First-principles data

With r2SCAN+U, we obtain for CsCeIn2Cl6 (R3) an energy above the hull (EAH) of 59 meV per atom and a density of 3.21 g/cc.
Calculations on CrGeSe3 (P2_1/m) with r2SCAN+rVV10 yield an energy above the hull (EAH) of 47 meV per atom, a cohesive energy Ec of 3.71 eV/atom and a density of 5.52 g/cc.
Calculations on BaCa2MgSi2O8 (P-3) with r2SCAN yield an energy above the hull (EAH) of 0.0 meV per atom, a cohesive energy Ec of 6.12 eV/atom and a density of 4.08 g/cc.
Calculations on Ag5PTe4Br2 (Amm2) with r2SCAN+rVV10 yield an energy above the hull (EAH) of 45 meV per atom, a cohesive energy Ec of 2.84 eV/atom, a density of 6.30 g/cc and a SOC-corrected formation energy of -0.136 eV/atom.
With r2SCAN+rVV10, we obtain for Ra2NCl (R-3m) an energy above the hull (EAH) of 0.0 meV per atom, a cohesive energy Ec of 3.83 eV/atom, a density of 6.95 g/cc and a SOC-corrected formation energy of -1.468 eV/atom.
With r2SCAN+U, we obtain for Li4CoPdO6 (C2) an energy above the hull (EAH) of 9 meV per atom and a density of 4.71 g/cc.
With r2SCAN, we obtain for Sr6TiO8 (Fm-3m) an energy above the hull (EAH) of 74 meV per atom, a cohesive energy Ec of 5.62 eV/atom and a density of 4.63 g/cc.
Calculations on MnPdS4 (Imma) with r2SCAN yield an energy above the hull (EAH) of 65 meV per atom, a cohesive energy Ec of 3.69 eV/atom and a density of 4.13 g/cc.
Calculations on FeTa2F12 (P-1) with r2SCAN+U+rVV10 yield an energy above the hull (EAH) of 0.0 meV per atom, a density of 5.36 g/cc and a SOC-corrected formation energy of -3.306 eV/atom.
Calculations on ordered Ge0.3125Si0.6875 (Cm) with r2SCAN yield an energy above the hull (EAH) of 7 meV per atom, a cohesive energy Ec of 4.41 eV/atom and a density of 3.34 g/cc.
In the lab, Y(IO3)3 (phase not stated) shows a density of 5.26 g/cm³ (calculated X-ray density). Calculations on Y(IO3)3 (P2_1/c) with r2SCAN yield an energy above the hull (EAH) of 0.0 meV per atom, a cohesive energy Ec of 3.63 eV/atom, a density of 5.15 g/cc and a SOC-corrected formation energy of -1.043 eV/atom.
With r2SCAN+rVV10, we obtain for C8H20BiCuI5N (P-1) an energy above the hull (EAH) of 55 meV per atom, a cohesive energy Ec of 3.77 eV/atom, a density of 3.52 g/cc and a SOC-corrected formation energy of -0.229 eV/atom.
With r2SCAN+U, we obtain for KMgNpCl6 (P-31c) an energy above the hull (EAH) of 45 meV per atom and a density of 3.10 g/cc.
Calculations on C19H24N4O2 (P1) with r2SCAN+rVV10 yield an energy above the hull (EAH) of 125 meV per atom, a cohesive energy Ec of 4.82 eV/atom and a density of 1.35 g/cc.
With r2SCAN+rVV10, we obtain for Cs8O3Cl2 (C2/m) an energy above the hull (EAH) of 47 meV per atom, a cohesive energy Ec of 2.85 eV/atom and a density of 4.00 g/cc.
Calculations on Li3Cr4O8 (R-3m) with r2SCAN+U yield an energy above the hull (EAH) of 40 meV per atom and a density of 4.24 g/cc.